DFT results

Ru5Pt3 [C2/m]; MACE-MPA-0 (machine-learned potential); cell volume (16 atoms) 231.2 Å³; volume per atom 14.45 Å³
La3SbSe2 [Immm]; r²SCAN; volume of the conventional unit cell (Z = 2) 369.8 Å³